Calculations on MgCu2SiTe3Se (Cm, no. 8) with PBEsol+U yield a cell volume (Z = 2) of 413.0 Å³ and a volume per atom of 25.81 Å³.
Calculations on Gd5Sc3O12 (P1, no. 1) with r2SCAN meta-GGA yield a cell volume (20 atoms) of 283.8 Å³.
With PET-OMat-S (machine-learned potential), we obtain for La3FeBi (R3m, no. 160) a cell volume (hexagonal axes, Z = 3) of 447.1 Å³.
With r2SCAN meta-GGA, we obtain for RuCuAl (P-3m1) a cell volume of 76.97 Å³ and a number of formula units Z of 2.
Calculations on bcc elemental thallium with vdW-DF-cx yield a cell volume (2 atoms) of 57.25 Å³.
Calculations on U3F12·H2O (Cm, no. 8) with r²SCAN+U yield a cell volume (72 atoms) of 961.9 Å³.
With DFT (PBEsol), we obtain for zinc metasilicate (Ibam, no. 72) a cell volume of 281.4 Å³ and a number of formula units Z of 4.
Calculations on Rh2TiGe (Fm-3m, no. 225) with DFT (PBEsol) yield a cell volume of 226.0 Å³ and a number of atoms in the cell of 16.
Calculations on Hf2NbSb (P4/mmm, no. 123) with AM05 yield a cell volume of 80.69 Å³ and a number of formula units Z of 1.
With DFT-LDA, we obtain for V2AlC MAX phase (P63/mmc) a cell volume (8 atoms) of 91.20 Å³.
With r2SCAN meta-GGA, we obtain for BaSr2WO6 (R3, no. 146) a cell volume (hexagonal axes) of 462.3 Å³ and a number of atoms in the cell of 30.
Calculations on B2 ruthenium monosilicide with revPBE yield a cell volume (Z = 1) of 25.50 Å³.
Calculations on tin ditelluride (P-3m1, no. 164) with HSE06+D3 yield a cell volume of 86.73 Å³, a number of atoms in the cell of 3 and a volume per atom of 28.91 Å³.
With MACE-MPA-0 (machine-learned potential), we obtain for Hg2SSe (R-3m) a cell volume (hexagonal axes) of 279.1 Å³ and a number of atoms in the cell of 12.
With r2SCAN meta-GGA, we obtain for MoGa2Si (Cmcm) a cell volume of 776.2 Å³, a number of formula units Z of 12 and a volume per atom of 16.17 Å³.
Calculations on C12H4I4O2S4 (P-1) with HSE06+D3(BJ) yield a cell volume (Z = 1) of 432.4 Å³.